At the PET-OMat-S (machine-learned potential) level, LuNi2Si3 (space group I4/mmm, tetragonal) shows a volume of the unit cell of 353.7 Å³, a number of formula units Z of 4 and a volume per atom of 14.74 Å³.
At the r²SCAN level, CaMg2Zn2Ga2 (space group R-3m, rhombohedral) shows a unit cell volume (hexagonal axes) of 420.8 Å³ and a number of formula units Z of 3.
At the LDA level, Pd4Se (space group P-421c, tetragonal) shows a cell volume (Z = 2) of 149.8 Å³.
According to LDA, NiAs-type platinum monobismuthide has a unit cell volume of 88.94 Å³ and a number of formula units Z of 2.
According to r²SCAN, Ca15HgO16 (space group Im-3m, cubic) has a volume of the unit cell of 883.2 Å³ and a number of formula units Z of 2.
According to r2SCAN+rVV10, Pb3(BO3)2 (space group R-3) has a unit-cell volume (hexagonal axes) of 542.5 Å³ and a number of formula units Z of 3.
According to r²SCAN, BaPdZn3 (space group Imma, orthorhombic) has a unit cell volume (Z = 4) of 448.8 Å³.
At the PET-OMAD-S (machine-learned potential) level, Ga6O (space group R-3m, rhombohedral) shows a volume of the conventional unit cell (hexagonal axes, Z = 6) of 860.2 Å³ and a volume per atom of 20.48 Å³.
At the PET-OMAD-S (machine-learned potential) level, Ti2VMoN4 (space group P-6m2) shows a volume of the conventional unit cell (Z = 1) of 74.22 Å³.
According to PET-OMat-S (machine-learned potential), GeSc2SeTe3 (space group Imm2, orthorhombic) has a volume of the unit cell of 398.6 Å³, a number of atoms in the cell of 14 and a volume per atom of 28.47 Å³.
According to r²SCAN, Y3Sc3RhPbSi (space group P-6, hexagonal) has a cell volume V (Z = 1) of 216.3 Å³.
At the PBEsol level, Cs2AgSbI6 (cesium silver antimony iodide) (space group P4/mmm, tetragonal) shows a volume of the conventional unit cell of 417.6 Å³ and a number of atoms in the cell of 10.